Computed values

We ran r²SCAN on Sc6MgSn (P4/mmm, no. 123) and found that its states at Fermi level with spin-orbit coupling is 0.73 per eV per atom.

When Ag2AuZn6 (C2/m) is calculated with r²SCAN, the states at Fermi level with spin-orbit coupling is 0.29 per eV per atom.